Calculated properties

Calculations on Ge(N2H6)F6·H2O (Pnma) with r²SCAN+rVV10 yield a cell volume of 577.4 Å³ and a number of atoms in the cell of 72.
With DFT-LDA, we obtain for Sc6Sn2O (#225) a cell volume of 668.6 Å³ and a number of formula units Z of 4.
Calculations on CsCuC2 (#123) with r2SCAN meta-GGA yield a cell volume (4 atoms) of 112.9 Å³ and a volume per atom of 28.23 Å³.
With DFT (PBE), we obtain for rock-salt ScAs (Fm-3m) a cell volume of 165.4 Å³, a number of formula units Z of 4 and a volume per atom of 20.67 Å³.